Calculated properties

CdI2-type PdTe2 (0001) on hexagonal WSe2 (0001) was studied in r2SCAN+rVV10, where its shortest nearest-neighbor distance across the interface equals 3.58 angstrom and its dipole-induced potential shift at the interface equals 0.130 eV.
Within r2SCAN+rVV10, tetragonal TaRu (111) on monoclinic HfO2 (111) is found to have a shortest nearest-neighbor distance across the interface of 1.96 angstrom and a dipole-induced potential shift at the interface of -0.165 eV.
D019 Ti3Al (0001) on orthorhombic LaRhO3 (110) was studied in r2SCAN+rVV10, where its shortest nearest-neighbor distance across the interface equals 1.90 angstrom and its dipole-induced potential shift at the interface equals 1.54 eV.
Within r2SCAN+rVV10, hexagonal Sm (0001) on cubic ZnTe (110) is found to have a shortest nearest-neighbor distance across the interface of 2.89 angstrom and a dipole-induced potential shift at the interface of -0.73 eV.